Calculated properties

compound & symmetry & system & theory & result \\
\hline
Pt2Si & I4/mmm & (100) surface, 11.8 Å film & PBE & electronic DOS in a window of about ±0.2 eV centered on the Fermi energy 0.376 states/eV per atom \\
PtZn & P4/mmm & with the lattice vectors of NiZn & PBE & electronic DOS in a window of about ±0.2 eV centered on the Fermi energy 0.185 states/eV per atom; average electron speed at the Fermi level 12.57 10⁵ m/s; directionally averaged bare plasma frequency 8.205 eV; intraband plasma frequency ω$_p$ (E ∥ ab) 7.263 eV; free-carrier plasma energy in the c direction 9.820 eV; orientationally averaged ρλ figure of merit 9.569 10⁻¹⁶ Ω m² \\
TaSnSe4 & P-3m1 & +3% biaxial strain in the (0001) plane, other dimensions held & PBEsol & electronic DOS in a window of about ±0.2 eV centered on the Fermi energy 0.406 states/eV per atom \\
Ga$_3$Ni$_2$ & P$\bar{3}$m1 & biaxially strained by -1% in the (0001) plane & PBEsol & electronic DOS in a window of about ±0.2 eV centered on the Fermi energy 0.272 states/eV per atom; directionally averaged bare plasma frequency 5.506 eV; intraband plasma frequency ω$_p$ (E ∥ ab) 5.929 eV; free-carrier plasma energy in the c direction 4.542 eV; orientationally averaged ρλ figure of merit 12.93 10⁻¹⁶ Ω m²; in-plane ρ$_0$ × λ (⊥ c) 11.33 10⁻¹⁶ Ω m² \\